PbSn3S4 [R-3m]; DFT (r2SCAN); volume of the conventional unit cell (hexagonal axes): 596.8 Å³; number of formula units Z: 3; volume per atom: 24.87 Å³
ZnNbN [No. 156]; DFT (r2SCAN); volume of the conventional unit cell: 153.1 Å³; number of formula units Z: 4
Sn2Ge3Si3 [Cm]; PET-OMAD-S (machine-learned potential); unit cell volume: 387.2 Å³; number of formula units Z: 2
α-PbO2-type SnO2; DFT-PBE; unit cell volume: 147.0 Å³; number of formula units Z: 4
CsSbO2 [No. 15]; DFT (r2SCAN); cell volume (Z = 4): 385.8 Å³
LiPd2FeO4 [No. 12]; PET-OMat-S (machine-learned potential); cell volume (Z = 2): 180.5 Å³
CaPdP [No. 38]; DFT-PBEsol; volume of the unit cell: 116.3 Å³; number of formula units Z: 2
NiLi3 [No. 123]; WC; unit cell volume (Z = 1): 57.56 Å³
MgAs4 [P21/c]; DFT (r2SCAN); volume of the unit cell (Z = 2): 234.5 Å³
RhAuCu2 [No. 123]; DFT (r2SCAN); unit cell volume (Z = 1): 54.66 Å³
CaAl2Se4 [No. 121]; DFT (r2SCAN); cell volume V: 400.9 Å³; number of atoms in the cell: 14
Ag8Sn [No. 139]; PET-OMat-S (machine-learned potential); cell volume (Z = 2): 333.3 Å³; volume per atom: 18.51 Å³
ilmenite-type ZnSnO3 [R-3]; hybrid DFT (HSE06); unit-cell volume (hexagonal axes, Z = 6): 342.6 Å³
CaPd4Te2 [No. 136]; DFT-PBEsol; conventional cell volume: 268.8 Å³; number of atoms in the cell: 14; volume per atom: 19.20 Å³
B2 HfRu [No. 221]; SevenNet-0 (machine-learned potential); cell volume: 34.25 Å³; number of formula units Z: 1
C18H4Cl4Sb4S4 [No. 2]; HSE06+D3 (remark: doubtful: it relaxed to a cell whose proportions differ from the given one's by over 8%); volume of the conventional unit cell: 628.4 Å³; number of formula units Z: 1